compound; symmetry; system; functional; remark; result
Hf4NbC4; I4/m; -; DFT (r2SCAN); -; "average Bader volume of Hf 12.6 Å³; average Bader volume of Nb 17.0 Å³; average Bader volume of C 13.7 Å³"
BaMgAsF; P4/nmm; Al on Mg's site, in the growth that favours it most; r²SCAN with HSE06 band edges; further charges may be stable; "formation energy in the +1 charge state with the Fermi level at the valence band maximum -1.42 eV; formation energy in the 0 charge state with the Fermi level at the valence band maximum 0.74 eV"
V4W2Al3; P-1, No. 2; -; DFT (r2SCAN); -; ΔHf -0.17 eV per atom
GeP2Se6; R3, No. 146; -; r²SCAN+rVV10; -; "per-atom electron population of the occupied Ge(4s) states 1.4; centroid of the occupied Ge 4s PDOS (E_VBM = 0) -8.91 eV; per-atom electron population of the occupied Ge(4p) states 2.2; per-atom electron population of the occupied P(3p) states 3.1; per-atom electron population of the occupied Se(4p) states 4.3; centroid of the occupied Se 4p PDOS (E_VBM = 0) -2.35 eV"
AuIBr; P-1, No. 2; -; hybrid DFT (HSE06); -; calculated energy band gap 0.00 eV
Ba4NpZr3O12; Im-3m, No. 229; -; DFT (r2SCAN); -; ΔHf -3.53 eV per atom
BeCd3S4; I-42m, No. 121; under uniaxial strain of -1% in the [110] direction; hybrid DFT (HSE06); -; "calculated minimum direct energy gap 2.701 eV; orientationally averaged effective hole mass (harmonic average) 0.434 m₀; elastic strain energy 0.590 meV/atom; stress along the uniaxial loading direction (positive for tension) -0.738 GPa"
NiO2; R-3m; at 600 K; r²SCAN+U+rVV10; -; "ω at 50% κph accumulation (100 nm grains) 213 cm^-1; ω at 90% κph accumulation (100 nm grains) 382 cm^-1"
As2OS2; Cmc21; -; optPBE-vdW; -; average volume per atom 21.0 Å^3/atom
GdBi4O8; Cm, No. 8; -; DFT (r2SCAN); -; "mean Bader effective charge QB of Gd 2.18 e; mean Bader effective charge QB of Bi 1.97 e; mean Bader effective charge QB of O -1.26 e"
NaLiPuBr6; P-31c, No. 163; -; r²SCAN+rVV10; -; "distance between the nearest lithium and bromine atoms 2.74 Å; distance between the nearest plutonium and bromine atoms 2.76 Å; distance between the nearest sodium and bromine atoms 2.94 Å"
Zr5Te4 (110) [I4/m]/copper (111) [Fm-3m] junction, lattice match 2; -; -; r²SCAN+rVV10; -; "work of separation (WoS) 1.65 J/m2; shortest distance across the interface 2.54 Å; contact potential difference Φ(Zr5Te4) − Φ(Cu) -1.40 eV"
Sr3RuO6; C2/m; -; PBEsol+DMFT; -; "largest screened d-shell local moment in the paramagnetic phase 1.484 μ_B; largest instantaneous d-shell magnetic moment 2.125 μ_B; quasiparticle mass renormalization 2.369"
potassium magnesium fluoride (100) [Pm-3m]/zinc selenide (100) [F-43m] interface; -; -; r²SCAN+rVV10 with HSE06 band edges; -; "barrier height for holes going from KMgF3 to ZnSe -3.91 eV; barrier height for electrons going from ZnSe to KMgF3 3.55 eV"
In3Sn; Pm-3m, No. 221; point defect Vac_In^0, supercell size: 32 atoms; DFT (LDA); doubtful; D(E) averaged from about 0.4 eV below to about 0.4 eV above EF 0.536 states/eV per atom
BaCuCrS3; P21/m, No. 11; -; DFT (r2SCAN); -; "ΔE_hull 9 meV/atom; cohesive energy per atom 4.37 eV per atom; density ρ 4.71 g/cm3"
Ca3Pd7In2; R-3m, No. 166; -; DFT (r2SCAN); -; "spectral width of the indefinite-permittivity range 0.00 eV; mean interband ε″ (800–2500 nm) 41"
MnPd2Pb; Fm-3m; +2.4% biaxial strain in the (001) plane; PET-OMat-S (machine-learned potential); -; wavenumber of the lowest-lying optical phonon at the Brillouin zone centre (negative if imaginary) 84.02 cm^-1
Sc2ZrPt; Cmcm, No. 63; -; DFT (r2SCAN); -; "spontaneous magnetization 0.064 T; spin polarization P at the Fermi energy 8 %"
Na2HgO2; I4/mmm, No. 139; -; DFT (r2SCAN); -; ΔE(VB1–VB2) 0.00 eV
ordered ZrSi0.75Ge0.25Te0.5Se0.5; Fmm2, No. 42; -; DFT (r2SCAN); -; "density ρ 6.103 g/cm3; avg. NN distance rNN 2.739 Å; length of lattice vector a 7.295 Å; b-axis lattice constant 7.297 Å; unit cell dimension c 19.11 Å; mean nearest-neighbour (NN) distance of silicon for a coordination number of 8 2.699 Å"
NbW4S10; Cm, No. 8; isolated sheet, 2 monolayers; rVV10; -; cleavage energy Ecl 0.51 J/m2
(010)-oriented double perovskite La2CoIrO6 surface; -; terminated by a half-occupied layer of O over a half-occupied layer of O and La; DFT (r2SCAN); -; perpendicular relaxation of the outermost oxygen atoms away from the slab's central plane -0.21 Å
Mg2HgZnTe4; Pmm2; +0.8% biaxial strain in the (100) plane; DFT (PBEsol); doubtful; static dielectric constant κ 11.8